Compound	Symmetry	System	Functional	Remark	Energy relative to the P-31m order with 67% unlike pairs [meV/atom]
Pt2PdSe6	P-31m	P-31m-type order, 33% pairs of dissimilar atoms	HSE06+D3(BJ)	doubtful: it includes the strain energy of another functional's geometry	4.606
HfZr2Se6	P-31m	P-31m-type order, 33% pairs of dissimilar atoms	rev-vdW-DF2	-	-0.146